Computed values

| Crystal | Space group | Case | Theory | Distance between the slab's top and bottom atomic planes, not counting H [Å] | Smallest separation between two non-hydrogen atoms [Å] |
|---|---|---|---|---|---|
| Si | C2/m | (110) surface, 13.9 Å film, hydrogen-capped | PBEsol | 13.27 | 2.318 |